Calculated properties

When YbHf2Ta3Ge3 [P4/nmm] is calculated with r2SCAN meta-GGA, the E_f is -0.59 eV per atom.